Computed values

When a complex of Cl incorporated on the C sublattice and a C interstitial in 4H-silicon carbide (space group P63mc) is calculated with HSE06 (remark: Cl_C–C_i(0) has rearranged away from the named sites), the total spin moment for q = 0 is 1 Bohr magnetons.